Calculated properties

[Boltzmann equation in the hybrid HSE06+D3] trigonal Bi3Te2Se (space group No. 164), temperature: 300 (remark: without scattering by electrons; metallic, and in good metals electrons carry most of the heat; the lattice part leaves out scattering by electrons, so may be too high): direction-averaged lattice thermal conductivity κ_lat at room temperature from the HSE06 phonon BTE = 1.84 W/mK, HSE06-BTE phonon thermal conductivity at room temperature, minimised over all directions = 0.98 W/mK, max/min LTC anisotropy at room temperature (DFT-HSE06 + BTE) = 2.31
[Boltzmann equation in the hybrid HSE06] WOF2 (space group I4/m), temperature: 300 (remark: without scattering by spins): direction-averaged lattice thermal conductivity κ_lat at room temperature from the HSE06 phonon BTE = 11.21 W/mK, HSE06-BTE phonon thermal conductivity at room temperature, minimised over all directions = 8.47 W/mK, max/min LTC anisotropy at room temperature (DFT-HSE06 + BTE) = 1.97
[Boltzmann equation in the hybrid HSE06] triclinic Tl2MgNiAl10F36 (space group No. 2), temperature: 300 (remark: without scattering by spins): direction-averaged lattice thermal conductivity κ_lat at room temperature from the HSE06 phonon BTE = 2.60 W/mK, HSE06-BTE phonon thermal conductivity at room temperature, minimised over all directions = 2.09 W/mK, max/min LTC anisotropy at room temperature (DFT-HSE06 + BTE) = 1.47
[Boltzmann equation in the hybrid HSE06] rhombohedral CoSc3O6 (space group No. 148), temperature: 300: direction-averaged lattice thermal conductivity κ_lat at room temperature from the HSE06 phonon BTE = 20.69 W/mK, HSE06-BTE phonon thermal conductivity at room temperature, minimised over all directions = 19.09 W/mK, max/min LTC anisotropy at room temperature (DFT-HSE06 + BTE) = 1.13, average fractional linewidth Γ/ω at room temperature from the HSE06 phonon BTE = 0.86 %, κC/(κP + κC) at room temperature (phonon BTE, HSE06) = 3.08 %
[Boltzmann equation in the hybrid HSE06] Be3V2O8 (space group C2), temperature: 300: direction-averaged lattice thermal conductivity κ_lat at room temperature from the HSE06 phonon BTE = 20.03 W/mK, HSE06 lattice thermal conductivity along the least conductive direction at room temperature = 17.9 W/mK, max/min LTC anisotropy at room temperature (DFT-HSE06 + BTE) = 1.22, average fractional linewidth Γ/ω at room temperature from the HSE06 phonon BTE = 0.75 %, κC/(κP + κC) at room temperature (phonon BTE, HSE06) = 1.25 %